orthorhombic Ge2Sn in #44 / DFT (PBEsol) / volume of the unit cell: 319.1 Å³ / number of formula units Z: 4
orthorhombic AuCa in #63 / r2SCAN+D4 / conventional cell volume: 222.3 Å³ / number of formula units Z: 4
hexagonal AuBr in #186 / PBE+D3(BJ) (remark: doubtful) / volume of the conventional unit cell (Z = 2): 110.3 Å³ / volume per atom: 27.59 Å³
chalcopyrite CuGaSe2 / r2SCAN+D4 / volume of the unit cell (16 atoms): 344.5 Å³ / volume per atom: 21.53 Å³